Computed values

1. BaMg4Pb2Si (P4/mmm): r2SCAN mass density 5.178 g cm⁻³, mean nearest-neighbour distance 2.975 angstrom, lattice parameter a 4.774 angstrom, lattice constant c 9.526 angstrom, mean distance between the lead site and the 5 closest atoms 2.943 angstrom
2. cubic B6Co21Fe2 (Fm-3m, #225): r2SCAN mass density 8.35 g cm⁻³, energy relative to competing phases 39 meV/atom, cohesive energy of the solid 5.14 eV/atom, density of states at the Fermi energy 0.93 per eV per atom
3. Cr2TaNbC4 (R3m), R3m order with 20% unlike pairs: r2SCAN mass density 8.714 g cm⁻³, mean nearest-neighbour distance 2.147 angstrom
4. amorphous Si62Na20Li18 oxide: r²SCAN+rVV10 (remark: a learned potential made the glass) ρ 2.31 g cm⁻³
5. amorphous boron phosphorus silicon oxide (B0.43P0.29Si0.28O1.93): r²SCAN+rVV10 (remark: a learned potential made the glass) ρ 2.270 g cm⁻³, Young's modulus E 53.423 GPa, mean coordination of the cations 3.700, bond length averaged over all bonds 1.506 angstrom, formation energy per atom -2.551 eV/atom
6. orthorhombic Sb4Sn3Sr (Pnma, #62): r²SCAN+rVV10 mass density 6.02 g cm⁻³, energy relative to competing phases -21 meV/atom, cohesive energy of the solid 3.28 eV/atom, density of states at the Fermi energy 0.02 per eV per atom
7. monoclinic BaHfSnTe5 (Pm, #6): r2SCAN mass density 6.04 g cm⁻³, energy relative to competing phases 91 meV/atom, cohesive energy of the solid 3.78 eV/atom, density of states at the Fermi energy 0.08 per eV per atom
8. triclinic Al2F7O2 (P-1, #2): r²SCAN+rVV10 mass density 3.00 g cm⁻³, cohesive energy of the solid 4.62 eV/atom